Calculated properties

ordered W0.75Mo0.25S2 (P-6m2) by GFN1-xTB (tight binding) (remark: doubtful: it relaxed to a cell whose proportions differ from the given one's by over 8%) → volume of the unit cell 205.7 Å³, number of atoms in the cell 12
TaAs (Pnma) by PBEsol → volume of the unit cell 138.9 Å³, number of formula units Z 4